DFT results

Task: estimate the DFT-HSE06 result for La3YSc2Se3S3 in #8 (with the lattice vectors of La3YLu2Se3S3).
Answer: electronic DOS in a window of about ±0.4 eV centered on the Fermi energy 0.370 states/eV per atom